Calculations on monoclinic LaGaOSeS in P2_1/m with PBEsol+D3(BJ) (remark: doubtful: it includes the strain energy of another functional's geometry) yield an energy of mixing from LaGaOS2 and LaGaOSe2 in the Pbcm structure of 7.844 meV/atom.